Crystal & Space group & Case & Method & Remark & Result \\
\hline
PbFe2(SeO3)4 & P1 & - & r2SCAN+U shifted to the HSE06 gap & - & onset of direct absorption at 1 per μm 3.32 eV; calculated onset above band gap 0.09 eV; onset of direct absorption at 10 per μm 3.79 eV; direct absorption at 589 nm 0.00 per μm; efficiency of an ideal solar cell 0.5 μm thick by direct absorption 2.1 % \\
rhombohedral Li₂Ba₂TeO₆ & R-3m, #166 & - & r2SCAN & - & electrons per atom (filled shells, Ba 5p) 5.9; band centre from the valence band top (filled shells, Ba 5p) -10.73 eV; electrons per atom (filled shells, Te 5s) 0.7; band centre from the valence band top (filled shells, Te 5s) -8.70 eV; electrons per atom (filled shells, Te 5p) 1.2; band centre from the valence band top (filled shells, Te 5p) -4.80 eV \\
Ta3SnPb2Se6 & P-62m & - & r2SCAN & - & density 8.800 g/cm³; mean distance to the nearest neighbour 2.705 Å; lattice constant a 5.998 Å; lattice constant c 9.387 Å; mean distance from Sn to its 2 nearest neighbours 3.030 Å; mean distance from Pb to its 2 nearest neighbours 3.049 Å \\
cubic Ga₄SbAs₃ & P-43m, #215 & electron carriers & HSE06 with spin–orbit coupling & - & Seebeck coefficient at 600 K (doping 1e+18 per cm³) -247 μV/K; Seebeck coefficient at 600 K (doping 1e+19 per cm³) -106 μV/K; Seebeck coefficient at 600 K (doping 1e+20 per cm³) -92 μV/K \\
cubic CdMnCr₄Se₈ & F-43m, #216 & - & mBEEF & - & net moment 1.21 μB per atom \\
triclinic MgZnHg₂O₄ & P-1, #2 & - & PBEsol & - & bulk modulus 96 GPa \\
triclinic CuCrF₆ & P-1, #2 & - & r2SCAN+U & - & energy above hull 0.0 meV/atom; density 4.08 g/cm³ \\
double perovskite Ca₂LuNbO₆ & - & at 600 kelvin & r2SCAN & - & cubic forces at classical thermal displacements percent of harmonic 22; four phonon percent of heat carrying phonons scattering 22; tunnelling percent of conductivity 40 \\
triclinic Au₂I₃Br(012) surface & P-1, #2 & - & r2SCAN+rVV10 & - & surface energy 0.18 J/m² \\
orthorhombic Ti₃SiC & Cmcm, #63 & - & r2SCAN & - & root mean square Fermi speed 0.35 ×10⁶ m/s; coupling weighted logarithmic mean phonon energy 30 meV; coupling weighted root mean square phonon energy 37 meV; lambda times mean square phonon energy 540 meV²; phonon energy below which half of lambda lies 30 meV; highest phonon energy 80 meV \\
hexagonal Ba₃LuB₉O₁₈ & P6₃/m, #176 & - & r2SCAN & - & electrons per atom (filled shells, B 2p) 1.1; band centre from the valence band top (filled shells, B 2p) -4.85 eV; electrons per atom (filled shells, O 2p) 5.0; band centre from the valence band top (filled shells, O 2p) -2.77 eV \\
Rh2O3(II)-type Fe₂O₃ & Pbcn, #60 & - & PBEsol+U & - & highest polar longitudinal frequency 611 cm-1 \\
BaSrCaMoO6 & F-43m & - & HSE06 & - & lowest optical phonon at the zone centre (negative if imaginary) -152.1 cm⁻¹ \\
tetragonal InVCl₂F & P4/mmm, #123 & - & r2SCAN with spin–orbit coupling & - & orbital moments (spins along c, V) -0.027 μB; orbital moments (spins along a, V) -0.028 μB \\
AgBi6O4(AsO4)4 & P-1 & - & r2SCAN & - & shear modulus 31.8 GPa; Young's modulus 81.0 GPa; Poisson ratio 0.27; density 7.34 g/cm³; hydrostatic bulk modulus 58.8 GPa; universal anisotropy index 1.4 \\
monoclinic Sr₇Mn₇O₂₀ & P2/m, #10 & - & r2SCAN+U & - & electrons per atom (filled shells, Mn 3d) 4.8; band centre from the valence band top (filled shells, Mn 3d) -4.03 eV; electrons per atom (filled shells, O 2p) 5.1; band centre from the valence band top (filled shells, O 2p) -2.52 eV \\
BaPdO3 & P63cm & at 600 K & r2SCAN & - & frequency below which heat is carried in 100 nm grains (50%) 204 cm-1; frequency below which heat is carried in 100 nm grains (90%) 370 cm-1 \\
rhombohedral BaHfSb₂ & R-3m, #166 & in the BaHfAs₂ lattice & HSE06 & - & calculated band gap 0.00 eV \\
monoclinic LiS₈ & C2/m, #12 & - & BEEF-vdW & - & energy of formation -0.17 eV per atom \\
hexagonal Ti₄AlC₂As & P-6m2, #187 & - & HISS+SOC & - & density of states within about 0.2 eV of the Fermi level 0.402 states/eV per atom \\
rhombohedral MnAlCr₂Se₆ & R3, #146 & - & r2SCAN & - & states at the Fermi level per eV per atom of its element (Mn 3d) 0.55; states at the Fermi level per eV per atom of its element (Al 3p) 0.057; states at the Fermi level per eV per atom of its element (Cr 3d) 0.24; states at the Fermi level per eV per atom of its element (Se 4p) 0.33 \\
cubic HfTiNi₄ & F-43m, #216 & - & r2SCAN & - & states at Fermi level with spin-orbit coupling 0.80 per eV per atom; cohesive energy with spin-orbit coupling 5.23 eV/atom \\
hexagonal BaY₂Ga₆ & P6/mmm, #191 & - & r2SCAN & - & resistivity times mean free path along worst axis 24.0 ×10⁻¹⁶ Ω m² \\
tetragonal PaOS & P4/nmm, #129 & - & r2SCAN & - & net moment 0.00 μB per atom \\
Ti2Sn & Cmcm & - & r2SCAN & - & nearest neighbours (Ti–Sn) 2.86 Å \\
tetragonal La₂Au₄Ga₃Sb & P-4m2, #115 & - & HISS & - & density of states within about 0.4 eV of the Fermi level 0.378 states/eV per atom \\
hexagonal SrPd & P6₃/mmc, #194 & - & r2SCAN & - & plasma frequency 3.08 eV; rms Fermi velocity 4.87 ×10⁵ m/s; resistivity times mean free path 27.5 ×10⁻¹⁶ Ω m²; lowest plasma frequency 2.46 eV; highest plasma frequency 4.05 eV; resistivity times mean free path along best axis 15.5 ×10⁻¹⁶ Ω m² \\
Ca3In2Br8 & C2/m & - & r2SCAN & - & r2SCAN gap without the coupling 3.84 eV \\
monoclinic BiAsTe₃(100) surface & P2₁/m, #11 & - & r2SCAN+rVV10 & - & surface energy 0.30 J/m² \\
Fm-3m SrO(100) on P212121 BaGeO3(001) & - & - & r2SCAN+rVV10 with HSE06 band edges & - & valence offset (film less substrate) 2.08 eV; conduction offset (film less substrate) 1.35 eV \\
4H-SiC & - & fluorine interstitial paired with a sulfur dopant on a carbon site (Fᵢ–S(C)) & HSE06 & - & transition level above valence band (+3/+1) 0.06 eV; transition level below conduction band (+3/+1) 3.08 eV; transition level above valence band (+1/0) 2.89 eV; transition level below conduction band (+1/0) 0.25 eV; transition level above valence band (0/-1) 3.13 eV; transition level below conduction band (0/-1) 0.01 eV \\
tetragonal SrGaAlS₄ & P4/nbm, #125 & lithium dopant on a strontium site (Li(Sr)) & r2SCAN with HSE06 band edges & further charges may be stable & zero phonon line (electron capture at charge 0) 2.99 eV; relaxation energy (electron capture at charge 0) 0.58 eV; mean phonon energy (electron capture at charge 0) 34 meV; lower bound on the Huang Rhys factor (electron capture at charge 0) 16.9; classical barrier to nonradiative capture (electron capture at charge 0) 2.49 eV; emission peak if radiative (electron capture at charge 0) 2.41 eV \\